Simulation summary

At the r²SCAN+rVV10 level, GeS2 [Cmmm] shows a unit-cell volume (Z = 4) of 285.0 Å³. At the SevenNet-0+D3(BJ) (machine-learned potential) level, AlGa₅N₆ [#156] shows a cell volume (Z = 1) of 135.9 Å³.